Crystal; Space group; Method; Result
MnCoAl2; #123; r2SCAN; "interband ε2 at 3 eV 13; interband ε2 at 5 eV 8.5"
Sr7PdGa16Te16Se16; #3; HSEsol; "density ρ 5.26 g/cm3; energy relative to competing phases 42 meV/atom"